Computed values

HSE06 hybrid DFT gives Ti2Zr2GeSi (P4mm) (remark: doubtful: the average over energy may be far from the value at the Fermi level itself, and can even change the other way) an average DOS within approximately ±0.2 eV of the Fermi level of 0.612 states/eV per atom.
DFT-LDA gives RhAuSn2 (P-3m1) an average DOS within approximately ±0.2 eV of the Fermi level of 0.449 states/eV per atom and an average Fermi velocity of 8.038 10⁵ m/s.
r2SCAN meta-GGA predicts that Au3Ag3In2 (P3m1) (remark: doubtful) has an average DOS within approximately ±0.2 eV of the Fermi level of 0.318 states/eV per atom.
HSE06 hybrid DFT predicts that W4CuAgGa2 (Pm) (biaxially strained by +3% in the (001) plane) has an average DOS within approximately ±0.2 eV of the Fermi level of 0.322 states/eV per atom, an energy relative to the unstrained structure of 22.08 meV/atom and a mean biaxial stress (tension positive) of 8.332 GPa.
r2SCAN+D3(BJ)-ATM predicts that MgZrRu4 (F-43m) (under biaxial strain of +3% in the (001) plane, other dimensions fixed) has an average DOS within approximately ±0.2 eV of the Fermi level of 1.155 states/eV per atom, an energy relative to the unstrained structure of 36.83 meV/atom and a mean biaxial stress (tension positive) of 11.48 GPa.
SCAN predicts that AuNi2Sn2 (Pmma) has an average DOS within approximately ±0.2 eV of the Fermi level of 0.418 states/eV per atom.
GFN1-xTB (tight binding) predicts that TiPt2S2Se4 (P3m1) (biaxially strained by -1.5% in the (0001) plane) (remark: doubtful: it relaxed to a cell whose proportions differ from the given one's by over 8%) has an average DOS within approximately ±0.2 eV of the Fermi level of 1.154 states/eV per atom, an energy relative to the unstrained structure of 2.526 meV/atom and a mean biaxial stress (tension positive) of -1.342 GPa.
DFT (PBEsol) predicts that the (11-20) surface of Ni3N (P6322) (6.8 Å film) has an average DOS within approximately ±0.2 eV of the Fermi level of 0.767 states/eV per atom.
DFT (PBEsol) gives NbW (Cmme) an average DOS within approximately ±0.2 eV of the Fermi level of 0.631 states/eV per atom, an average Fermi velocity of 6.208 10⁵ m/s, an orientationally averaged unscreened plasma frequency of 7.243 eV, an orientationally averaged ρλ figure of merit of 7.360 10⁻¹⁶ Ω m² and a ΔE relative to Cmmm of 8.60 meV/atom.
SOGGA predicts that NbSn2S6 (C2/m) has an average DOS within approximately ±0.2 eV of the Fermi level of 0.233 states/eV per atom.
DFT-LDA gives Ti3PbB (Pm-3m) an average DOS within approximately ±0.2 eV of the Fermi level of 0.785 states/eV per atom.
LAK gives VSi4C5 (R3m) (on the lattice of HfSi4C5) an average DOS within approximately ±0.2 eV of the Fermi level of 0.113 states/eV per atom, a DOS spin polarization near E_F of 96.62 % and a largest local spin magnetic moment μ_spin of 1.018 μB.
LAK predicts that CrPd3 (I4/mmm) has an average DOS within approximately ±0.2 eV of the Fermi level of 1.188 states/eV per atom, a DOS spin polarization near E_F of 65.50 % and a largest local spin magnetic moment μ_spin of 3.520 μB.
HSE06 hybrid DFT predicts that Mg3Au2Ag (P4/mmm) (using the Mg3Ir2Ag cell parameters) has an average DOS within approximately ±0.2 eV of the Fermi level of 0.221 states/eV per atom.
r2SCAN+SOC predicts that Y4Al5Zn (Amm2) (uniaxially strained by +0.5% along [100]) has an average DOS within approximately ±0.2 eV of the Fermi level of 0.721 states/eV per atom.
MGGAC gives Nb (Fddd) an average DOS within approximately ±0.2 eV of the Fermi level of 1.038 states/eV per atom and an average Fermi velocity of 5.849 10⁵ m/s.
HSE06 hybrid DFT gives Ca2YCu3 (P4/mmm) (using the Ca2YZn3 cell parameters) an average DOS within approximately ±0.2 eV of the Fermi level of 0.669 states/eV per atom.
DFT (PBEsol) gives a (110)-oriented surface of Ti3RuPd4 (P4/mmm) (9.0 Å thick film) an average DOS within approximately ±0.2 eV of the Fermi level of 0.795 states/eV per atom.
HSE06 hybrid DFT gives a (100)-oriented surface of CaPd4In2 (P4_2/mnm) (3.9 Å thick film) (remark: doubtful) an average DOS within approximately ±0.2 eV of the Fermi level of 0.341 states/eV per atom.
HSE12s predicts that PdNiIn3 (P-3m1) has an average DOS within approximately ±0.2 eV of the Fermi level of 0.259 states/eV per atom.
HSE06 hybrid DFT gives SrCaZn (P4/nmm) an average DOS within approximately ±0.2 eV of the Fermi level of 0.849 states/eV per atom, a G_VRH of 8.82 GPa, an E_VRH of 23.16 GPa, a C11 of 26.57 GPa, a C12 of 18.91 GPa and a C13 of 14.94 GPa.
r2SCAN meta-GGA gives Ta3Ru (Immm) an average DOS within approximately ±0.2 eV of the Fermi level of 0.489 states/eV per atom and an average Fermi velocity of 5.339 10⁵ m/s.
r2SCAN+D3(BJ) predicts that Ti2ZrSeTe5 (P3m1) has an average DOS within approximately ±0.2 eV of the Fermi level of 0.376 states/eV per atom.
DFT (PBEsol) gives Zr3Pd2NiAl3 (P-62m) (under uniaxial strain of +1% in the [11-20] direction, other dimensions fixed) an average DOS within approximately ±0.2 eV of the Fermi level of 0.475 states/eV per atom, an energy relative to the unstrained structure of 1.150 meV/atom and a uniaxial stress (tension positive) of 2.266 GPa.
r2SCAN meta-GGA predicts that YB6 (Pm-3m) (biaxially strained by -2% in the (110) plane) has an average DOS within approximately ±0.2 eV of the Fermi level of 0.114 states/eV per atom, an energy relative to the unstrained structure of 8.263 meV/atom and a mean biaxial stress (tension positive) of -6.850 GPa.
r2SCAN+SOC gives the (001) surface of NbCuTe2 (P21/m) (20.6 Å film) an average DOS within approximately ±0.2 eV of the Fermi level of 0.283 states/eV per atom.
DFT (PBEsol) predicts that a (001) film of Y4Ga2N (about 15 Å thick (on the ordered crystal's own axes), with In for the outermost Y) (remark: doubtful) has an average DOS within approximately ±0.2 eV of the Fermi level of 0.373 states/eV per atom.
AM05 predicts that Y2PdMn3Sn4 (P-4m2) (using the Y2PdMn3Ga4 cell parameters) has an average DOS within approximately ±0.2 eV of the Fermi level of 1.236 states/eV per atom, a DOS spin polarization near E_F of -56.49 % and a largest local spin magnetic moment μ_spin of 3.178 μB.
rev-vdW-DF2 gives Nb6SbAl (Pm-3) (on the lattice of Nb6WAl) an average DOS within approximately ±0.2 eV of the Fermi level of 1.346 states/eV per atom.
AM05 predicts that MoRh8 (I4/mmm) (biaxially strained by -3% in the (001) plane) has an average DOS within approximately ±0.2 eV of the Fermi level of 1.038 states/eV per atom.
r2SCAN meta-GGA predicts that Sc3Mo (Immm) has an average DOS within approximately ±0.2 eV of the Fermi level of 1.062 states/eV per atom and an average Fermi velocity of 2.297 10⁵ m/s.
DFT (PBEsol) gives NiAs-type AlP (P6_3/mmc) (at 2 GPa) an average DOS within approximately ±0.2 eV of the Fermi level of 0.177 states/eV per atom and an average Fermi velocity of 5.757 10⁵ m/s.